1. CuAu-ordered InGaSb2: PET-OMat-S (machine-learned potential) cell volume V 132.9 Å³, number of formula units Z 1
2. InGa4As5 in Imm2: DFT-r2SCAN unit-cell volume (20 atoms) 476.3 Å³
3. FeAl4Si in I4/mcm: DFT-r2SCAN unit cell volume (Z = 4) 358.3 Å³
4. RbLiZnO2 in C2/m: DFT-HSE06 cell volume (Z = 4) 275.9 Å³, volume per atom 13.79 Å³